First-principles data

* AlIrNiTa [P4mm]: SevenNet-0 (machine-learned potential) (remark: doubtful: it relaxed to a cell whose proportions differ from the given one's by over 8%; without LO-TO splitting) highest zone-center phonon frequency 330 cm⁻¹
* lithium hexafluorophosphate [R-3]: r2SCAN+rVV10 (remark: without LO-TO splitting) highest zone-center phonon frequency 945 cm⁻¹